Simulation summary

- Fm-3m MnO(100) on I-42m Cu2HgSiTe4(001): r²SCAN+rVV10 with HSE06 band edges valence-band edge of MnO above that of Cu₂HgSiTe₄ -0.91 eV, conduction-band edge of MnO above that of Cu₂HgSiTe₄ 1.40 eV
- Pm-3m RbAu(110) on R3m InSe(0001): r²SCAN+rVV10 with HSE06 band edges valence-band edge of RbAu above that of InSe 1.99 eV, conduction-band edge of RbAu above that of InSe 1.05 eV
- I4̄2d CdSnAs₂(110)/I4̄2d CuAlTe₂(110) heterointerface: r²SCAN+rVV10 (remark: not checked against measurements) valence-band edge of CdSnAs₂ above that of CuAlTe₂ -0.19 eV, conduction-band edge of CdSnAs₂ above that of CuAlTe₂ -1.75 eV
- P4₂/mnm SnO₂(110)/I4/mmm Pr₂O₂Te(101) heterointerface: r²SCAN+rVV10 with HSE06 band edges (remark: 4f levels left out) valence-band edge of SnO₂ above that of Pr₂O₂Te -4.04 eV, conduction-band edge of SnO₂ above that of Pr₂O₂Te -3.43 eV
- P3₂21 SiO₂(101̄0)/P6₃mc AlN(101̄0) heterointerface, coincidence cell 2: r²SCAN+rVV10 with HSE06 band edges valence-band edge of SiO₂ above that of AlN -2.17 eV, conduction-band edge of SiO₂ above that of AlN 0.0531 eV
- I4̄2d MgSiAs₂(101)/Fd3̄m Ge(110) heterointerface: r²SCAN+rVV10 with HSE06 band edges valence-band edge of MgSiAs₂ above that of Ge -0.960 eV, conduction-band edge of MgSiAs₂ above that of Ge 0.126 eV
- I222 Ag₂BaSnSe₄(010)/R3̄m RbNdS₂(0001) heterointerface: r²SCAN+rVV10 with HSE06 band edges (remark: 4f levels left out) valence-band edge of Ag₂BaSnSe₄ above that of RbNdS₂ -0.61 eV, conduction-band edge of Ag₂BaSnSe₄ above that of RbNdS₂ -2.82 eV
- P4̄m2 AlInP₂(112) [zincblende (110)]/F4̄3m BeTe(110) heterointerface: r²SCAN+rVV10 with dielectric-dependent hybrid r²SCAN band edges (remark: not checked against measurements) valence-band edge of AlInP₂ above that of BeTe -0.35 eV, conduction-band edge of AlInP₂ above that of BeTe -0.70 eV
- Pnma SrY2O4(001) on P42/mnm MnF2(100): r²SCAN+rVV10 with HSE06 band edges valence-band edge of SrY₂O₄ above that of MnF₂ -0.30 eV, conduction-band edge of SrY₂O₄ above that of MnF₂ 0.19 eV
- Pnma BaCu₂S₂(001)/F4̄3m InP(110) heterointerface: r²SCAN+rVV10 with HSE06 band edges valence-band edge of BaCu₂S₂ above that of InP 0.400 eV, conduction-band edge of BaCu₂S₂ above that of InP 1.05 eV
- Pnma GeSe(100) on Pna21 BeSiN2(120): r²SCAN+rVV10 with HSE06 band edges valence-band edge of GeSe above that of BeSiN₂ 2.48 eV, conduction-band edge of GeSe above that of BeSiN₂ -2.69 eV
- Fm3̄m SnTe(100)/Fd3̄m Ge(100) heterointerface: r²SCAN+rVV10 with HSE06 band edges valence-band edge of SnTe above that of Ge 0.103 eV, conduction-band edge of SnTe above that of Ge -0.314 eV
- Pmn21 Cu2ZnSiS4(010) on C2/c Bi2Se3O10(110): r²SCAN+rVV10 with HSE06 band edges valence-band edge of Cu₂ZnSiS₄ above that of Bi₂Se₃O₁₀ 3.00 eV
- Pnma Sn₂S₃(001)/R3̄m GeSb₂Te₄(0001) heterointerface: r²SCAN+rVV10 with HSE06 band edges valence-band edge of Sn₂S₃ above that of GeSb₂Te₄ -0.70 eV
- F4̄3m ScPdSb(110)/C2/m HgCdO₂(100) heterointerface: r²SCAN+rVV10 with HSE06 band edges valence-band edge of ScPdSb above that of HgCdO₂ 1.83 eV, conduction-band edge of ScPdSb above that of HgCdO₂ 0.383 eV
- I4̄2d MgGeAs₂(001)/I4̄2m Cu₂CdGeTe₄(001) heterointerface: r²SCAN+rVV10 with HSE06 band edges valence-band edge of MgGeAs₂ above that of Cu₂CdGeTe₄ -0.26 eV, conduction-band edge of MgGeAs₂ above that of Cu₂CdGeTe₄ 0.73 eV